At the a dielectric-dependent hybrid + spin-orbit coupling level, the KTaO₃–SrTi₀.₅Zr₀.₅O₃ heterointerface, strained to LaSc₀.₂₅In₀.₇₅O₃ (001) (remark: this method failed a lab check: barrier for electrons) shows a CBO (SrTi0.5Zr0.5O3 relative to KTaO3) of 0.641 eV.

At the HSE06 + spin-orbit coupling level, the MgTe₀.₈₇₅Se₀.₁₂₅–Cd₀.₈₇₅Mg₀.₁₂₅Se₀.₂₅Te₀.₇₅ heterointerface, strained to Hg₀.₂₅Mg₀.₇₅Te (001) shows a CBO (Cd0.875Mg0.125Se0.25Te0.75 relative to MgTe0.875Se0.125) of -0.991 eV, a VBO (MgTe0.875Se0.125 relative to Cd0.875Mg0.125Se0.25Te0.75) of -0.515 eV, a calculated bandgap of MgTe0.875Se0.125 of 2.810 eV and a calculated bandgap of Cd₀.₈₇₅Mg₀.₁₂₅Se₀.₂₅Te₀.₇₅ of 1.304 eV.

According to HSE06 + spin-orbit coupling, the Mg₀.₃₇₅Cd₀.₆₂₅S–Ge heterointerface, strained to Ge (110) (remark: this method failed a lab check: barrier for electrons) has a CBO (Ge relative to Mg0.375Cd0.625S) of 0.165 eV.

According to HSE06 + spin-orbit coupling, the Ga0.625Al0.375Sb–ZnTe heterointerface, strained to Ga0.625Al0.375Sb (110) (remark: this method failed a lab check: barrier for electrons) has a CBO (ZnTe relative to Ga0.625Al0.375Sb) of 0.220 eV.

At the HSE06 + spin-orbit coupling level, the GaSb₀.₂₅As₀.₇₅–GaSb₀.₀₆₂₅As₀.₉₃₇₅ heterointerface, strained to AlAs₀.₈₇₅Sb₀.₁₂₅ (001) shows a CBO (GaSb0.0625As0.9375 relative to GaSb0.25As0.75) of -0.0820 eV, a VBO (GaSb0.25As0.75 relative to GaSb0.0625As0.9375) of 0.192 eV, a calculated bandgap of GaSb0.25As0.75 of 0.887 eV and a calculated bandgap of GaSb0.0625As0.9375 of 0.998 eV.

At the HSE06 + spin-orbit coupling level, the InAs–In₀.₆₂₅Ga₀.₃₇₅As₀.₅Sb₀.₅ heterointerface, strained to InAs (110) shows a CBO (In₀.₆₂₅Ga₀.₃₇₅As₀.₅Sb₀.₅ relative to InAs) of 0.387 eV, a VBO (InAs relative to In₀.₆₂₅Ga₀.₃₇₅As₀.₅Sb₀.₅) of -0.411 eV, a calculated bandgap of InAs of 0.300 eV and a calculated bandgap of In₀.₆₂₅Ga₀.₃₇₅As₀.₅Sb₀.₅ of 0.276 eV.

At the HSE06 + spin-orbit coupling level, the Si₀.₅₃₁₂₅Ge₀.₃₄₃₇₅Sn₀.₁₂₅–Ge heterointerface, strained to Ge (110) shows a CBO (Ge relative to Si₀.₅₃₁₂₅Ge₀.₃₄₃₇₅Sn₀.₁₂₅) of 0.170 eV, a VBO (Si₀.₅₃₁₂₅Ge₀.₃₄₃₇₅Sn₀.₁₂₅ relative to Ge) of -0.240 eV, a calculated bandgap of Si₀.₅₃₁₂₅Ge₀.₃₄₃₇₅Sn₀.₁₂₅ of 0.786 eV and a calculated bandgap of Ge of 0.716 eV.

According to HSE06 + spin-orbit coupling, In0.1875Ga0.8125As/AlAs on GaAs(001) has a CBO (AlAs relative to In₀.₁₈₇₅Ga₀.₈₁₂₅As) of 0.275 eV, a VBO (In₀.₁₈₇₅Ga₀.₈₁₂₅As relative to AlAs) of 0.662 eV, a calculated bandgap of In₀.₁₈₇₅Ga₀.₈₁₂₅As of 1.03 eV and a calculated bandgap of AlAs of 1.97 eV.

According to HSE06 + spin-orbit coupling, the Ga₀.₉₃₇₅In₀.₀₆₂₅As–GaSb₀.₂₅As₀.₇₅ heterointerface, strained to GaAs (001) has a CBO (GaSb0.25As0.75 relative to Ga0.9375In0.0625As) of 0.101 eV, a VBO (Ga0.9375In0.0625As relative to GaSb0.25As0.75) of -0.351 eV, a calculated bandgap of Ga0.9375In0.0625As of 1.19 eV and a calculated bandgap of GaSb0.25As0.75 of 0.941 eV.

According to HSE06 + spin-orbit coupling, the Ge–Al₀.₆₈₇₅Ga₀.₃₁₂₅P₀.₈₇₅Sb₀.₁₂₅ heterointerface, strained to Ge (110) (remark: this method failed a lab check: barrier for electrons) has a CBO (Al₀.₆₈₇₅Ga₀.₃₁₂₅P₀.₈₇₅Sb₀.₁₂₅ relative to Ge) of -0.060 eV.

At the HSE06 + spin-orbit coupling level, InP/In0.5Al0.5As0.8125P0.1875 on InP(001) shows a CBO (In₀.₅Al₀.₅As₀.₈₁₂₅P₀.₁₈₇₅ relative to InP) of 0.293 eV, a VBO (InP relative to In₀.₅Al₀.₅As₀.₈₁₂₅P₀.₁₈₇₅) of -0.136 eV, a calculated bandgap of InP of 1.384 eV and a calculated bandgap of In₀.₅Al₀.₅As₀.₈₁₂₅P₀.₁₈₇₅ of 1.541 eV.

According to a dielectric-dependent hybrid + spin-orbit coupling, the PbTi₀.₅Sn₀.₅O₃–LaGaO₃ heterointerface, strained to LaGaO₃ (001) (remark: this method failed a lab check: barrier for electrons) has a CBO (LaGaO3 relative to PbTi0.5Sn0.5O3) of 1.773 eV.